Simulation summary

formula	symmetry	functional	remark	total magnetic moment per formula unit [μB]
CoTa2	I4/mcm, No. 140	r2SCAN meta-GGA	-	0.00
Zr3MgSc6	P21/m, No. 11	r2SCAN meta-GGA	-	0.36
YSmO2Br2	Pmma, No. 51	r2SCAN meta-GGA	4f moments left out	0.00
TiTaCo4Ag2	P-4m2	PBEsol+SOC	another spin order may be lower	0.69
Lu2OsIn	P4/mmm	r2SCAN+rVV10	-	0.00
InCu2Ti2	P4/mbm, No. 127	r2SCAN meta-GGA	-	0.00
Ba2Na4K6O7	P-3m1, No. 164	r2SCAN meta-GGA	-	0.00
LaBaSe2	R-3m, No. 166	r2SCAN meta-GGA	-	0.00
CuSiO3 (copper metasilicate)	Ibam, No. 72	DFT (PBE)	another spin order may be lower	1.0
Mn4FeGaO7	P63/mmc	PBE+U	-	0.00
YLa3Si8	P-4m2, No. 115	r2SCAN meta-GGA	-	0.00
MgNa6Se4	P63mc, No. 186	r2SCAN+rVV10	-	0.00
orthorhombic copper germanate	Pmma, No. 51	LDA+U	not the ground state	1.0
PuICl	P3m1, No. 156	r2SCAN+rVV10	-	6.0
defect chalcopyrite Al2HgS4	-	r2SCAN meta-GGA	-	0.00
TiTaH4	P3m1	r2SCAN meta-GGA	-	0.00